Simulation summary

crystal; symmetry; functional; remark; result
InAl₄AsSb₄; R3m; r²SCANh; -; "unit cell volume (hexagonal axes) 870.6 Å³; number of formula units Z 3; volume per atom 29.02 Å³"
Hg₂AsI₂; P-1; r²SCAN+D3(BJ)-ATM; -; "unit cell volume (10 atoms) 342.0 Å³; volume per atom 34.20 Å³"
Mn₂Fe₂Se₅; P-4; DFT-r2SCAN; -; "unit cell volume 464.9 Å³; number of atoms in the cell 18"
ordered In₀.₅Ga₀.₅S₀.₁₂₅Se₀.₈₇₅; P3m1; PBE+D3(BJ); -; "unit cell volume 424.8 Å³; number of atoms in the cell 16"
K₂ThSnS₄; P2/m; DFT-r2SCAN; -; "unit cell volume (Z = 1) 225.1 Å³; volume per atom 28.14 Å³"
AgVTeO₅; P2₁/c; DFT-r2SCAN; -; "unit cell volume 445.1 Å³; number of formula units Z 4"
Cs₂URe₃O₁₂; R-3m; r²SCAN+U; -; "unit cell volume (hexagonal axes) 855.4 Å³; number of atoms in the cell 54"
Zr₂WRu₃Si₃; Amm2; DFT-PBEsol; -; "unit cell volume 269.1 Å³; number of atoms in the cell 18"
In2O; Pn-3m; DFT-PBE; -; "unit cell volume 135.9 Å³; number of formula units Z 2"
Mg5ZnO6; C2/m; DFT-r2SCAN; -; "unit cell volume 224.6 Å³; number of formula units Z 2"
α-Ti; P63/mmc; DFT-r2SCAN; -; "unit cell volume (2 atoms) 34.60 Å³; volume per atom 17.30 Å³"
Hf₂Nb₃N₅; R-3m; PET-OMat-S (machine-learned potential); -; unit cell volume (hexagonal axes, 30 atoms) 339.2 Å³
PdPtGaAl; P4mm; SevenNet-l3i5 (machine-learned potential); doubtful: it relaxed to a cell whose proportions differ from the given one's by over 8%; "unit cell volume 59.72 Å³; number of atoms in the cell 4"
LiScPb₂O₆; R3; r²SCAN+rVV10; -; "unit cell volume (hexagonal axes, 30 atoms) 371.8 Å³; volume per atom 12.39 Å³"
GaAl3N4; C2/m; DFT-r2SCAN; -; "unit cell volume 136.3 Å³; number of formula units Z 2"
CaPd2Si3; C2/m; DFT-r2SCAN; -; "unit cell volume (36 atoms) 604.8 Å³; volume per atom 16.80 Å³"
LiPbBr₃; P2₁/m; DFT-r2SCAN; -; "unit cell volume 327.3 Å³; number of atoms in the cell 10; volume per atom 32.73 Å³"
RbOsCl6; P4/nmm; r²SCAN+rVV10; -; unit cell volume (16 atoms) 458.1 Å³
ordered AgI₀.₂₅Cl₀.₇₅; Pm-3m; DFT-PBEsol; -; "unit cell volume 176.4 Å³; number of atoms in the cell 8; volume per atom 22.05 Å³"
In₅N₂PAs₂; R3m; PET-OMAD-S (machine-learned potential); -; unit cell volume (hexagonal axes, Z = 3) 663.8 Å³
YInSe₂; R-3m; DFT-PBEsol; -; unit cell volume (hexagonal axes, 12 atoms) 325.9 Å³
ScFe₄Si₂; Pnnm; DFT-r2SCAN; -; "unit cell volume 184.5 Å³; number of atoms in the cell 14"
BaZn(SeO₃)₂; P2₁/c; r²SCAN+rVV10; -; unit cell volume (Z = 4) 634.4 Å³
Sc2Rh4ZnCd; P4/mmm; DFT-r2SCAN; -; "unit cell volume 125.0 Å³; number of formula units Z 1; volume per atom 15.63 Å³"